Simulation summary

When Y$_2$YbTe$_3$ (P$\bar{3}$m1) is calculated with r²SCAN+rVV10, the N(E$_F$) with SOC is 0.50 per eV per atom. When ZnNiTiO4 (Imma) is calculated with r²SCAN+U, the RMS atomic displacement (Zn, a axis, 298 K) is 0.078 Å, the RMS atomic displacement (Zn, b axis, 298 K) is 0.074 Å, the rms vibrational amplitude of zinc in the c direction at 298 K is 0.074 Å, the RMS atomic displacement (Ni, a axis, 298 K) is 0.065 Å, the RMS atomic displacement (Ni, b axis, 298 K) is 0.067 Å and the rms vibrational amplitude of nickel in the c direction at 298 K is 0.069 Å.